K3AcNb2O8 in P-3m1 | r²SCAN shifted to the HSE06 gap | n(0): 1.76 | clamped-ion dielectric permittivity ε(∞): 3.08 | refractive index at a wavelength of 589 nm: 1.78 | double refraction at long wavelengths: 0.066 | optical anisotropy Δn (589 nm): 0.070 | Abbe's number: 38
PtAl2Br4Cl4 in C2/m | r²SCAN+rVV10 shifted to the HSE06 gap | n(0): 1.82 | clamped-ion dielectric permittivity ε(∞): 3.33 | refractive index at a wavelength of 589 nm: 1.87 | double refraction at long wavelengths: 0.222 | optical anisotropy Δn (589 nm): 0.253 | Abbe's number: 28
KBiCu2Cl6 in R-3 | r²SCAN+rVV10 shifted to the HSE06 gap | n(0): 1.92 | clamped-ion dielectric permittivity ε(∞): 3.67 | refractive index at a wavelength of 589 nm: 2.00 | double refraction at long wavelengths: 0.164 | optical anisotropy Δn (589 nm): 0.206 | Abbe's number: 14
NaU2O2Br6 in Immm | r²SCAN+rVV10 shifted to the HSE06 gap | n(0): 2.23 | clamped-ion dielectric permittivity ε(∞): 4.99 | refractive index at a wavelength of 589 nm: 1.74 | double refraction at long wavelengths: 0.844 | optical anisotropy Δn (589 nm): 0.918
Rb3PrSm2Se6 in C2/m | r²SCAN+rVV10 shifted to the HSE06 gap | n(0): 2.28 | clamped-ion dielectric permittivity ε(∞): 5.18 | refractive index at a wavelength of 589 nm: 2.43 | double refraction at long wavelengths: 0.122 | optical anisotropy Δn (589 nm): 0.171 | Abbe's number: 9.8
KCoCdH6 in P312 | r²SCAN shifted to the HSE06 gap | n(0): 1.84 | clamped-ion dielectric permittivity ε(∞): 3.39 | refractive index at a wavelength of 589 nm: 1.88 | double refraction at long wavelengths: 0.159 | optical anisotropy Δn (589 nm): 0.180 | Abbe's number: 29
Cs2LiPuBr6 in P-3m1 | r²SCAN+rVV10 shifted to the HSE06 gap | n(0): 1.72 | clamped-ion dielectric permittivity ε(∞): 2.96 | refractive index at a wavelength of 589 nm: 1.74 | double refraction at long wavelengths: 0.025 | optical anisotropy Δn (589 nm): 0.028 | Abbe's number: 45
KBa2PaSe5 in Immm | r²SCAN+rVV10 shifted to the HSE06 gap | n(0): 2.31 | clamped-ion dielectric permittivity ε(∞): 5.35 | refractive index at a wavelength of 589 nm: 2.63 | double refraction at long wavelengths: 0.105 | optical anisotropy Δn (589 nm): 0.049 | threshold energy for direct absorption of 1 per micrometer: 2.19 eV
Cs3NiCl7 in P4/mbm | r²SCAN+U+rVV10 shifted to the HSE06 gap | n(0): 2.02 | clamped-ion dielectric permittivity ε(∞): 4.09 | refractive index at a wavelength of 589 nm: 2.32 | double refraction at long wavelengths: 0.070 | optical anisotropy Δn (589 nm): 0.014 | threshold energy for direct absorption of 1 per micrometer: 1.85 eV
LuHPo in P-6m2 | r²SCAN shifted to the HSE06 gap+SOC | n(0): 3.33 | clamped-ion dielectric permittivity ε(∞): 11.1 | refractive index at a wavelength of 589 nm: 4.00 | double refraction at long wavelengths: 0.254 | optical anisotropy Δn (589 nm): 0.348 | threshold energy for direct absorption of 1 per micrometer: 1.74 eV
YHBrCl in R3m | r²SCAN+rVV10 shifted to the HSE06 gap | n(0): 2.02 | clamped-ion dielectric permittivity ε(∞): 4.06 | refractive index at a wavelength of 589 nm: 2.07 | double refraction at long wavelengths: 0.091 | optical anisotropy Δn (589 nm): 0.106 | Abbe's number: 27
Cs2Rb2CdAs2 in R-3m | r²SCAN+rVV10 shifted to the HSE06 gap | n(0): 2.33 | clamped-ion dielectric permittivity ε(∞): 5.45 | refractive index at a wavelength of 589 nm: 3.02 | double refraction at long wavelengths: 0.503 | optical anisotropy Δn (589 nm): 0.936 | threshold energy for direct absorption of 1 per micrometer: 2.03 eV
Ca2CuTeO6 in P2_1/c | r²SCAN shifted to the HSE06 gap | n(0): 1.94 | clamped-ion dielectric permittivity ε(∞): 3.77 | refractive index at a wavelength of 589 nm: 1.99 | double refraction at long wavelengths: 0.045 | optical anisotropy Δn (589 nm): 0.055 | Abbe's number: 25
Tl2OsO2F4 in C2/m | r²SCAN shifted to the HSE06 gap | n(0): 2.01 | clamped-ion dielectric permittivity ε(∞): 4.05 | refractive index at a wavelength of 589 nm: 2.08 | double refraction at long wavelengths: 0.466 | optical anisotropy Δn (589 nm): 0.532 | Abbe's number: 20
Rb4GeS4 in P4_2/nmc | r²SCAN+rVV10 shifted to the HSE06 gap | n(0): 1.88 | clamped-ion dielectric permittivity ε(∞): 3.54 | refractive index at a wavelength of 589 nm: 1.94 | double refraction at long wavelengths: 0.012 | optical anisotropy Δn (589 nm): 0.013 | Abbe's number: 21
Na2HfTeO6 in R-3 | r²SCAN shifted to the HSE06 gap | n(0): 1.85 | clamped-ion dielectric permittivity ε(∞): 3.43 | refractive index at a wavelength of 589 nm: 1.88 | double refraction at long wavelengths: 0.005 | optical anisotropy Δn (589 nm): 0.005 | Abbe's number: 44
CrO3 in Ama2 | r²SCAN+rVV10 shifted to the HSE06 gap | n(0): 2.21 | clamped-ion dielectric permittivity ε(∞): 4.88 | refractive index at a wavelength of 589 nm: 2.33 | double refraction at long wavelengths: 0.142 | optical anisotropy Δn (589 nm): 0.127 | Abbe's number: 13 [observed: CrO3 (Ama2): refractive index = 1.722 (film, at 248 nm)]
TlVHCl6 in P1 | r²SCAN+U+rVV10 shifted to the HSE06 gap | n(0): 1.95 | clamped-ion dielectric permittivity ε(∞): 3.79 | refractive index at a wavelength of 589 nm: 2.05 | double refraction at long wavelengths: 0.057 | optical anisotropy Δn (589 nm): 0.078 | threshold energy for direct absorption of 1 per micrometer: 2.43 eV
ordered W0.5Mo0.5SeS in P-6m2 | r²SCAN+rVV10 shifted to the HSE06 gap | n(0): 3.52 | clamped-ion dielectric permittivity ε(∞): 12.4 | refractive index at a wavelength of 589 nm: 4.38 | double refraction at long wavelengths: 0.747 | optical anisotropy Δn (589 nm): 1.484 | threshold energy for direct absorption of 1 per micrometer: 1.81 eV
ordered SnSe1.5S0.5 in P-1 | r²SCAN+rVV10 shifted to the HSE06 gap | n(0): 2.85 | clamped-ion dielectric permittivity ε(∞): 8.14 | refractive index at a wavelength of 589 nm: 3.18 | double refraction at long wavelengths: 0.174 | optical anisotropy Δn (589 nm): 0.200 | threshold energy for direct absorption of 1 per micrometer: 1.77 eV
La2AgCuO2S2 in P-4m2 | r²SCAN shifted to the HSE06 gap | n(0): 2.46 | clamped-ion dielectric permittivity ε(∞): 6.05 | refractive index at a wavelength of 589 nm: 2.60 | double refraction at long wavelengths: 0.044 | optical anisotropy Δn (589 nm): 0.064 | threshold energy for direct absorption of 1 per micrometer: 2.66 eV
Rb2CrVS4 in C2/c | r²SCAN+rVV10 shifted to the HSE06 gap | n(0): 2.31 | clamped-ion dielectric permittivity ε(∞): 5.34 | refractive index at a wavelength of 589 nm: 2.45 | double refraction at long wavelengths: 0.564 | optical anisotropy Δn (589 nm): 1.043 | threshold energy for direct absorption of 1 per micrometer: 1.74 eV
Tl2SiS3 in C2/m | r²SCAN+rVV10 shifted to the HSE06 gap | n(0): 2.56 | clamped-ion dielectric permittivity ε(∞): 6.56 | refractive index at a wavelength of 589 nm: 2.78 | double refraction at long wavelengths: 0.194 | optical anisotropy Δn (589 nm): 0.265 | threshold energy for direct absorption of 1 per micrometer: 2.63 eV
Ca2Ga2GeO7 in P2_1 | r²SCAN shifted to the HSE06 gap | n(0): 1.74 | clamped-ion dielectric permittivity ε(∞): 3.04 | refractive index at a wavelength of 589 nm: 1.77 | double refraction at long wavelengths: 0.041 | optical anisotropy Δn (589 nm): 0.042 | Abbe's number: 45
ordered NaBr0.8Cl0.2 in Immm | r²SCAN+rVV10 shifted to the HSE06 gap | n(0): 1.67 | clamped-ion dielectric permittivity ε(∞): 2.80 | refractive index at a wavelength of 589 nm: 1.70 | double refraction at long wavelengths: 0.001 | optical anisotropy Δn (589 nm): 0.001 | Abbe's number: 39
V3As2O9 in P4bm | r²SCAN+U+rVV10 shifted to the HSE06 gap | n(0): 2.09 | clamped-ion dielectric permittivity ε(∞): 4.37 | refractive index at a wavelength of 589 nm: 2.14 | double refraction at long wavelengths: 0.177 | optical anisotropy Δn (589 nm): 0.187 | Abbe's number: 28
ordered RbK0.5Na0.5O in Ibam | r²SCAN shifted to the HSE06 gap | n(0): 1.74 | clamped-ion dielectric permittivity ε(∞): 3.03 | refractive index at a wavelength of 589 nm: 1.79 | double refraction at long wavelengths: 0.031 | optical anisotropy Δn (589 nm): 0.039 | Abbe's number: 19
SrCuH3 in Cmc2_1 | r²SCAN shifted to the HSE06 gap | n(0): 2.29 | clamped-ion dielectric permittivity ε(∞): 5.25 | refractive index at a wavelength of 589 nm: 2.51 | double refraction at long wavelengths: 0.077 | optical anisotropy Δn (589 nm): 0.114 | threshold energy for direct absorption of 1 per micrometer: 2.57 eV
FrCrTe2 in R3m | r²SCAN+rVV10 shifted to the HSE06 gap | n(0): 3.06 | clamped-ion dielectric permittivity ε(∞): 9.34 | refractive index at a wavelength of 589 nm: 3.20 | double refraction at long wavelengths: 0.272 | optical anisotropy Δn (589 nm): 0.278 | threshold energy for direct absorption of 1 per micrometer: 1.52 eV
SrBe3O4 in P-62c | r²SCAN shifted to the HSE06 gap | n(0): 1.69 | clamped-ion dielectric permittivity ε(∞): 2.87 | refractive index at a wavelength of 589 nm: 1.71 | double refraction at long wavelengths: 0.020 | optical anisotropy Δn (589 nm): 0.020 | Abbe's number: 62
Cs2LiVCl6 in P-3m1 | r²SCAN+U+rVV10 shifted to the HSE06 gap | n(0): 1.75 | clamped-ion dielectric permittivity ε(∞): 3.05 | refractive index at a wavelength of 589 nm: 1.78 | double refraction at long wavelengths: 0.018 | optical anisotropy Δn (589 nm): 0.022 | Abbe's number: 32
ScInO3 in R-3 | r²SCAN shifted to the HSE06 gap | n(0): 1.99 | clamped-ion dielectric permittivity ε(∞): 3.98 | refractive index at a wavelength of 589 nm: 2.03 | double refraction at long wavelengths: 0.054 | optical anisotropy Δn (589 nm): 0.057 | Abbe's number: 36